First-principles data

PBEsol on HSE06 bands + SOC predicts that n-type carriers in α-mercury sulfide has a drift mobility at room temperature of 47 cm²/(V s), a weighted mobility (T = 300 K) of 19 cm²/(V s), a diffusion constant at room temperature of 1.2 cm²/s, a τm(300 K) of 13 fs, a percentage of resistivity due to acoustic-phonon scattering, rounded to the nearest 5 percent of 15 and a conductivity mass (300 K) of 0.49 m_e.